Simulation summary

According to r2SCAN, a neutral vacant gallium site in BeGaBr3 (P21/c) has a vacancy-induced change in total magnetic moment of 1 μ_B.
At the r2SCAN level, La5AlGe2 (I4/mcm) shows a distance between nearest germanium atoms of 2.79 Å, a La–Ge nearest-neighbor distance of 3.14 Å and a La–Al nearest-neighbor distance of 3.37 Å.
At the r2SCAN level, CaCu2Al5 (Immm) shows a Ca-3d N(EF) per eV per Ca atom of 0.21, a Cu-3d N(EF) per eV per Cu atom of 0.062 and an Al-3p N(EF) per eV per Al atom of 0.24.
At the PBEsol level, selenium incorporated on the bromine sublattice (site 2 of 3) in CuFeBr3I (P1) (1 out of 12) shows a largest on-site spin moment of 3.502 μ_B.
According to PBEsol, a (100) slab of LaRhPdSbAs (around 9 Å in thickness, indices relative to the ordered structure's axes) has an electron work function of 4.15 eV.
According to r²SCAN+rVV10 with HSE06 band edges, monolayer PtSSe stacked on monolayer W0.75Mo0.25Te2 has an Ec(PtSSe) - Ec(Mo0.25W0.75Te2) of -0.262 eV.
According to r²SCAN+rVV10, C8H4CuN4NiS4 (P42/mmc) has an imaginary part of the dielectric constant due to interband transitions at 0.5 eV of 0.37, an imaginary part of the dielectric constant due to interband transitions at 0.75 eV of 0.17, an imaginary part of the dielectric constant due to interband transitions at 1 eV of 0.10, an imaginary part of the dielectric constant due to interband transitions at 1.25 eV of 2.4, an imaginary part of the dielectric constant due to interband transitions at 1.5 eV of 5.5 and an imaginary part of the dielectric constant due to interband transitions at 2 eV of 1.1.
According to r2SCAN, Cl on O's site next to F on O's site in monoclinic ZrO2 (P21/c) has a metastable transition level ε(3+/4+) measured from the VBM of -0.47 eV and a metastable transition level ε(2+/3+) measured from the VBM of -0.37 eV.
According to MVS, ordered PdGe0.4Si0.6 (P4/mmm) (at the lattice parameters of Ru5Ge2Si3) has a DOS within ~0.2 eV of EF of 0.289 states/eV per atom.
According to r²SCAN+rVV10, SnO2–Al2O3–In2O3–Ga2O3 glass (50.7 mol% SnO2, 23.9 mol% Al2O3, 14.9 mol% In2O3, 10.4 mol% Ga2O3) (remark: a learned potential made the glass; this method failed its lab check; its conductivities tend to be low) has a κAF at 300 K of 0.844 W m⁻¹ K⁻¹ and a coefficient of thermal diffusivity at 300 K of 0.339 mm²/s.
According to r²SCAN+rVV10, As2Se2S (P-1) has an elastic stiffness C24 of 1.3 GPa, an elastic stiffness C25 of 0.5 GPa, an elastic stiffness C26 of -0.1 GPa, an elastic stiffness C34 of -1.8 GPa, an elastic stiffness C35 of 0.8 GPa and an elastic stiffness C36 of -1.0 GPa.
According to r2SCAN, potassium wolframate (C2/m) has an electron effective mass m* of 0.62 m₀.